Br1 H4 I1 Rb6 (#12) by optB88-vdW → unit cell volume 784.1 Å³, number of atoms in the cell 24
Si2As2Se7 (Imm2) by HSEsol → unit cell volume (Z = 2) 720.3 Å³